Simulation summary

r²SCAN+U gives MnTiGeO6 (P42nm) a bulk elastic modulus of 241 GPa.
r2SCAN gives intermetallic Sr2LaZn (P4mm) a bulk elastic modulus of 21 GPa.